Calculations on monoclinic intermetallic Y$_2$Rh$_2$In$_3$ (space group C2/m, monoclinic) with r2SCAN yield a volume-normalised absorption cross-section of a small spherical particle in water over 400–700 nm of 17 μm²/μm³ and a volume-normalised absorption cross-section of a small spherical particle in water over 700–1350 nm of 7.0 μm²/μm³. With r2SCAN, we obtain for SrCu5Si2 (space group Immm) a volume-normalised absorption cross-section of a small spherical particle in water over 400–700 nm of 28 μm²/μm³ and a volume-normalised absorption cross-section of a small spherical particle in water over 700–1350 nm of 5.2 μm²/μm³. With r2SCAN, we obtain for tetragonal intermetallic LaMg$_2$Pd$_9$ (space group P4/mmm, tetragonal) a volume-normalised absorption cross-section of a small spherical particle in water over 400–700 nm of 16 μm²/μm³ and a volume-normalised absorption cross-section of a small spherical particle in water over 700–1350 nm of 6.6 μm²/μm³. Calculations on D019 SnFe$_3$ with r2SCAN yield a volume-normalised absorption cross-section of a small spherical particle in water over 400–700 nm of 16 μm²/μm³ and a volume-normalised absorption cross-section of a small spherical particle in water over 700–1350 nm of 6.6 μm²/μm³. Calculations on orthorhombic La$_2$CuGe$_3$ (lanthanum copper germanide) (space group Fmmm, orthorhombic) with r2SCAN yield a volume-normalised absorption cross-section of a small spherical particle in water over 400–700 nm of 14 μm²/μm³ and a volume-normalised absorption cross-section of a small spherical particle in water over 700–1350 nm of 4.6 μm²/μm³. Calculations on tetragonal intermetallic Cu$_5$AuGa$_2$ (space group I4/mmm, tetragonal) with r2SCAN yield a volume-normalised absorption cross-section of a small spherical particle in water over 400–700 nm of 24 μm²/μm³ and a volume-normalised absorption cross-section of a small spherical particle in water over 700–1350 nm of 2.8 μm²/μm³. Calculations on tetragonal intermetallic Mn$_2$CoIr (space group I-4m2, tetragonal) with r2SCAN yield a volume-normalised absorption cross-section of a small spherical particle in water over 400–700 nm of 10 μm²/μm³ and a volume-normalised absorption cross-section of a small spherical particle in water over 700–1350 nm of 3.3 μm²/μm³. Calculations on monoclinic intermetallic Cu$_3$Ag (space group C2/m, monoclinic) with r2SCAN yield a volume-normalised absorption cross-section of a small spherical particle in water over 400–700 nm of 30 μm²/μm³ and a volume-normalised absorption cross-section of a small spherical particle in water over 700–1350 nm of 0.90 μm²/μm³.